Calculated properties

r2SCAN+rVV10 gives RbCdBr3 (Pnma, #62) a volume of the unit cell (20 atoms) of 614.8 Å³.
HSE06 hybrid DFT predicts that Zr2MoO4(PO4)2 (Pbcn, #60) has a volume of the conventional unit cell (Z = 4) of 1076 Å³ and a volume per atom of 15.82 Å³.
LAK predicts that β-Ti3Au has a volume of the unit cell (Z = 2) of 136.4 Å³ and a volume per atom of 17.04 Å³.
DFT-LDA predicts that TiSnSe4 (P2/m) has a volume of the unit cell (6 atoms) of 136.3 Å³.
vdW-DF-cx gives Sm2O3 (C2/m) a volume of the unit cell (Z = 6) of 443.1 Å³.
r2SCAN meta-GGA gives SnGeSi6 (Amm2) a cell volume V of 352.8 Å³ and a number of formula units Z of 2.
DFT (PBE) predicts that ScRuFe2O6 (R3, #146) has a unit cell volume (hexagonal axes) of 324.3 Å³ and a number of formula units Z of 3.
DFT (PBEsol) gives Mn3Pb (P6_3/mmc, #194) a conventional cell volume of 112.3 Å³ and a number of formula units Z of 2.
DFT (PBEsol) predicts that Y3ScPd8Cu4 (Immm) has a conventional cell volume of 513.5 Å³ and a number of atoms in the cell of 32.
BEEF-vdW predicts that ordered Rb0.5Na2.5As (Immm, #71) has a cell volume of 529.5 Å³, a number of atoms in the cell of 16 and a volume per atom of 33.09 Å³.
r2SCAN meta-GGA gives Ti2Mo2CN (Imm2, #44) a conventional cell volume (12 atoms) of 151.8 Å³ and a volume per atom of 12.65 Å³.
r2SCAN+rVV10 predicts that Li(NH3)At (P21) has a cell volume (Z = 2) of 203.0 Å³.
DFT (PBEsol) gives β-Co2P2O7 a cell volume V of 233.5 Å³, a number of atoms in the cell of 22 and a volume per atom of 10.61 Å³.
DFT (PBEsol) predicts that SrAl2TiO6 (P4/mmm, #123) has a cell volume (10 atoms) of 98.05 Å³ and a volume per atom of 9.805 Å³.
HSE06 hybrid DFT gives CaAl2Se4 (Cccm, #66) a unit-cell volume of 710.5 Å³ and a number of formula units Z of 4.
r2SCAN meta-GGA predicts that Ba23HgSb8(BO3)8 (P3m1) has a conventional cell volume (Z = 1) of 1583 Å³.
DFT (PBEsol) predicts that La2MoO6 (P-31m, #162) has a cell volume V of 129.7 Å³ and a number of atoms in the cell of 9.
HSE06 hybrid DFT predicts that Ru2CuAl3 (Cmmm, #65) has a cell volume (Z = 2) of 156.8 Å³ and a volume per atom of 13.06 Å³.
r2SCAN meta-GGA gives LaOs3IrSb12 (R-3) a unit cell volume (hexagonal axes) of 1230 Å³ and a number of atoms in the cell of 51.
r2SCAN meta-GGA predicts that ZrCu3Zn2 (P6_3/mmc, #194) has a cell volume V (12 atoms) of 170.8 Å³ and a volume per atom of 14.23 Å³.
DFT (PBE) gives ordered Zr0.2Ti0.8N (R-3m, #166) a unit cell volume (hexagonal axes) of 303.1 Å³ and a number of atoms in the cell of 30.
r2SCAN meta-GGA predicts that Sc3AlN4 (Cmmm, #65) has a unit cell volume of 170.4 Å³ and a number of formula units Z of 2.
DFT (PBE) predicts that In5PAs4 (R3m) has a conventional cell volume (hexagonal axes) of 869.4 Å³, a number of formula units Z of 3 and a volume per atom of 28.98 Å³.
PET-MAD-S 1.6 (machine-learned potential) predicts that LaMg6Al2 (P4/mmm, #123) has a cell volume V of 210.7 Å³, a number of formula units Z of 1 and a volume per atom of 23.41 Å³.
HSE06 hybrid DFT gives Pb6CdTe7 (I4/mmm, #139) a unit-cell volume of 945.0 Å³, a number of atoms in the cell of 28 and a volume per atom of 33.75 Å³.
DFT-LDA predicts that HfPtS4 (P2/m, #10) has a volume of the conventional unit cell (6 atoms) of 114.7 Å³.
DFT (PBEsol) predicts that CaCrCl5 (C2/c, #15) has a unit cell volume of 671.8 Å³, a number of formula units Z of 4 and a volume per atom of 23.99 Å³.
PET-MAD-S 1.6 (machine-learned potential) gives CsRbPb2STe2 (Cm, #8) a conventional cell volume of 598.6 Å³ and a number of formula units Z of 2.
r2SCAN+D3(BJ)-ATM+SOC gives In2Ga3N3As2 (R3m, #160) a cell volume V (hexagonal axes) of 513.6 Å³ and a number of formula units Z of 3.
r2SCAN+D3(BJ) gives MgSnSeTe (P-6m2) (remark: doubtful) a cell volume V (8 atoms) of 283.2 Å³.
r2SCAN meta-GGA gives SrNb2O4 (Pbcm) a volume of the conventional unit cell of 375.2 Å³ and a number of atoms in the cell of 28.
r2SCAN meta-GGA predicts that TiPd3 (P6_3/mmc, #194) has a conventional cell volume (8 atoms) of 118.2 Å³.